Within AM05, HfV<sub>2</sub>C<sub>2</sub> (R-3m, #166) is found to have a volume of the unit cell (hexagonal axes) of 169.9 Å³ and a number of formula units Z of 3.
Within modified Tersoff (force field), diamond cubic Si (Fd-3m) is found to have a volume of the unit cell of 160.4 Å³ and a number of atoms in the cell of 8.
Within DFT-r2SCAN, InGaAs<sub>2</sub> (Pmn2<sub>1</sub>, #31) is found to have a volume of the unit cell of 203.9 Å³ and a number of atoms in the cell of 8.
Within r2SCAN+U+rVV10, MoSiO5 (P4/n) is found to have a volume of the unit cell (Z = 2) of 166.5 Å³.
Al2NP (P3m1) was studied in DFT (LDA), where its volume of the unit cell (Z = 1) equals 58.33 Å³.
Within PBE0, lithium azide (LiN<sub>3</sub>) (C2/m, #12) is found to have a volume of the unit cell of 87.92 Å³, a number of formula units Z of 2 and a volume per atom of 10.99 Å³.
KTaO3 (Pm-3m) was studied in MS0, where its volume of the unit cell (Z = 1) equals 63.82 Å³.
Within vdW-DF2, antiperovskite Ca3SnO (Pm-3m) is found to have a volume of the unit cell of 117.5 Å³, a number of atoms in the cell of 5 and a volume per atom of 23.51 Å³.
Within DFT-PBE, Li<sub>2</sub>Rh (P6/mmm, #191) is found to have a volume of the unit cell (Z = 1) of 40.44 Å³ and a volume per atom of 13.48 Å³.
CSe (P213) was studied in vdW-DF-C09, where its volume of the unit cell equals 169.9 Å³ and its number of atoms in the cell equals 8.
Within DFT-r2SCAN, Mg<sub>2</sub>P<sub>2</sub>O<sub>7</sub>·2H<sub>2</sub>O (Imm2, #44) is found to have a volume of the unit cell (Z = 2) of 340.7 Å³.
Ce<sub>5</sub>Ti<sub>2</sub>O<sub>12</sub> (C2/m, #12) was studied in DFT-r2SCAN, where its volume of the unit cell (Z = 2) equals 544.5 Å³ and its volume per atom equals 14.33 Å³.